Calculated properties

Formula & Space group & Functional & Remark & Result \\
\hline
CoPtSn$_{2}$ & P$\bar{3}$m1 & GGA-PBEsol & - & unit cell volume (4 atoms) 72.48 Å³; volume per atom 18.12 Å³ \\
TeSe$_{2}$ & C2 & rVV10 & doubtful: it relaxed to a cell whose proportions differ from the given one's by over 8% & unit cell volume 175.3 Å³; number of formula units Z 2 \\